Simulation summary

[DFT-r2SCAN] AgHfNb (P4/nmm): plasma frequency = 4.94 eV, vF,rms = 4.77 ×10⁵ m/s, ρλ = 9.99 ×10⁻¹⁶ Ω m², ħω_p,min = 3.81 eV, maximum Drude plasma frequency = 5.42 eV, resistivity × MFP along the best axis = 8.14 ×10⁻¹⁶ Ω m²
[r2SCAN with HSE06's shift] amorphous Ge31Se46S23 (remark: a learned potential made the glass): optical constant n at 1550 nm = 2.289
[r2SCAN+rVV10] non-crystalline SiN0.299 (2.402 g/cm3) (remark: a learned potential made the glass): harmonic heat capacity at 500 K = 0.874 J/g·K, harmonic heat capacity at 600 K = 0.909 J/g·K
[r2SCAN+U+rVV10] MnGa2Cl4 (Pbam): magnetic moment per atom = 0.00 μ_B/atom
[DFT-r2SCAN] CoGe (R-3m): compression modulus = 176 GPa
[r2SCAN+rVV10] C6H12MgO14P2 (P-1): E above hull = 132 meV atom⁻¹, E_coh = 4.75 eV atom⁻¹, density ρ = 2.08 g/cc
[N12] AsB4PSb2 (R3m) (remark: without LO-TO splitting): top zone-centre optical mode = 756 cm^-1
[r2SCAN+rVV10 with HSE06 band edges] cubic potassium antimonide, samarium incorporated on the potassium sublattice, 8c position, (x, y, z) = (0.25, 0.25, 0.25), growth chemical potentials minimizing the defect's E_form (remark: further charges may be stable): formation energy ΔEf with the Fermi level at the center of the bandgap = -0.09 eV
[DFT-r2SCAN] SrGa2SnO6 (R-3): splitting of the top two valence bands = 0.00 eV
[DFT-r2SCAN] CoCN2 (cobalt carbodiimide) (P63/mmc), (10-11) facet: surface energy γ = 0.87 J/m2
[DFT-r2SCAN] Ac2Fe2Si2C (C2/m): Ac 6d partial density of states at the Fermi level per eV per Ac atom = 0.16, Ac 5f partial density of states at the Fermi level per eV per Ac atom = 0.038, Fe 3d partial density of states at the Fermi level per eV per Fe atom = 0.26, Si 3p partial density of states at the Fermi level per eV per Si atom = 0.094, C 2p partial density of states at the Fermi level per eV per C atom = 0.045
[DFT-r2SCAN] KNO2 (potassium nitrite) (Imm2): minimum optical phonon frequency ω_min at the Γ point (imaginary modes negative) = 92.38 cm^-1
[PET-OMat-S (machine-learned potential)] Ag2Cu3Ni4 (Imm2) (remark: without LO-TO splitting): top zone-centre optical mode = 233 cm^-1
[DFT-r2SCAN] La4YAg (P4/mmm): shear elastic modulus = 19.5 GPa, Young's modulus = 48.5 GPa, Poisson's ratio = 0.24, density ρ = 6.07 g/cc, bulk modulus (K) = 31.4 GPa, universal anisotropic index = 0.85
[DFT-r2SCAN] AgBa4Sn (C2/c): plasma frequency = 1.38 eV, vF,rms = 2.07 ×10⁵ m/s, ρλ = 60.6 ×10⁻¹⁶ Ω m², ħω_p,min = 0.79 eV, maximum Drude plasma frequency = 1.73 eV, resistivity × MFP along the best axis = 41.7 ×10⁻¹⁶ Ω m²
[HSE06 with spin–orbit coupling] ordered CdTe0.5Se0.25S0.25 (I-42m), n-type carriers: thermopower S with 1e+18 carriers/cm³ at 300 K = -224 μV/K, thermopower S with 1e+19 carriers/cm³ at 300 K = -78 μV/K, thermopower S with 1e+20 carriers/cm³ at 300 K = -22 μV/K
[DFT-r2SCAN] AgRh4Sn3Sr2 (P-4m2): mean Bader basin volume V_Bader of Sr = 18.7 Å^3, mean Bader basin volume V_Bader of Rh = 23.3 Å^3, mean Bader basin volume V_Bader of Ag = 20.3 Å^3, mean Bader basin volume V_Bader of Sn = 22.2 Å^3
[DFT-r2SCAN] Tc2TiV (Fm-3m): theoretical Eg = 0.00 eV
[DFT-r2SCAN] Se4Zr5 (I4/m), (001) facet, 3.6 Å thick: theoretical smallest valence-to-conduction band gap at the same k-point = 0.183 eV
[DFT-r2SCAN] HgPdPr (P-62m): C11 = 125 GPa, C12 = 72.4 GPa, C13 = 72.1 GPa, C33 = 105 GPa, C44 = 33.4 GPa
[DFT-r2SCAN] huntite-type thulium aluminum borate, 300 K: lattice thermal conductivity (κl) along [100] = 9.2 W/m-K, b-direction phonon thermal conductivity kph = 9.2 W/m-K, lattice thermal conductivity along the c axis = 9.6 W/m-K
[r2SCAN+rVV10] Cl8CsH2Re (P-1): antiferromagnetic ordering temperature = 20 K, mean-field ordering temperature = 71 K, paramagnetic Curie temperature θp = 61 K, spin-wave bandwidth = 36 meV, largest spin-wave velocity = 4.3 km/s, velocity of the slowest spin waves = 0.31 km/s
[DFT-HSE06] CCr3 (Pnma): theoretical Eg = 0.00 eV
[HISS] Ni5Ta (Cmmm), lattice parameters set to VNi5 values: theoretical Eg = 0.00 eV